Computed values

[PET-OMAD-S (machine-learned potential)] Au2 Mg3 Pt1 (space group P4/mmm, tetragonal): volume of the unit cell (Z = 1) = 99.45 Å³, volume per atom = 16.57 Å³
[r2SCAN+rVV10] Mo1 Nb2 Se2 Te4 (space group P3m1, trigonal): volume of the unit cell = 232.1 Å³, number of atoms in the cell = 9
[r2SCAN] B6 Cr5 (space group Cmmm, orthorhombic): volume of the unit cell (Z = 2) = 178.6 Å³
[mBEEF] As3 Be4 Cs1 (space group P4/mmm, tetragonal): volume of the unit cell = 152.1 Å³, number of formula units Z = 1
[PBEsol] Nb2 O7 Sr2 (space group C2/m, monoclinic): volume of the unit cell = 387.5 Å³, number of formula units Z = 2
[SevenNet-l3i5 (machine-learned potential)] C4 N1 Zr8 (space group P-4m2, tetragonal): volume of the unit cell (13 atoms) = 208.5 Å³
[PBEsol] Ag4 Br5 Na1 (space group I4/mmm, tetragonal): volume of the unit cell (20 atoms) = 465.9 Å³
[r2SCAN] CsRb2CeCl6 (space group R3): volume of the unit cell (hexagonal axes) = 1194 Å³, number of atoms in the cell = 30, volume per atom = 39.81 Å³
[r2SCAN] As1 F15 Sb4 (space group Ama2, orthorhombic): volume of the unit cell = 1327 Å³, number of atoms in the cell = 80, volume per atom = 16.59 Å³
[PET-OMAD-S (machine-learned potential)] RbAlAsH (space group P63mc): volume of the unit cell = 182.4 Å³, number of atoms in the cell = 8, volume per atom = 22.80 Å³
[r2SCAN] Al1 Cu1 S2 (space group P6₃mc, hexagonal): volume of the unit cell = 131.4 Å³, number of atoms in the cell = 8
[PET-MAD-S 1.6+D3(BJ) (machine-learned potential)] K2PdCl4 (space group P4/mmm): volume of the unit cell (Z = 1) = 196.3 Å³, volume per atom = 28.05 Å³
[PET-OMat-S (machine-learned potential)] Ge1 Mg2 N4 Si1 (space group Pc, monoclinic): volume of the unit cell = 183.3 Å³, number of atoms in the cell = 16, volume per atom = 11.46 Å³
[PBE+D3(BJ)] Mo1 Nb2 S8 W1 (space group P3m1, trigonal): volume of the unit cell = 215.4 Å³, number of formula units Z = 1
[PET-OMat-S (machine-learned potential)] As1 In3 P1 Sb1 (space group Imm2, orthorhombic): volume of the unit cell = 368.8 Å³, number of formula units Z = 2
[r2SCAN] Fe1 Mn2 N4 Ru1 (space group P1, triclinic): volume of the unit cell (Z = 1) = 87.04 Å³